| crystal | space group | theory | density of states within about 0.2 eV of the Fermi level [states/eV per atom] |
|---|---|---|---|
| Cd₃Pt₄In | I4/mmm | r2SCAN | 0.247 |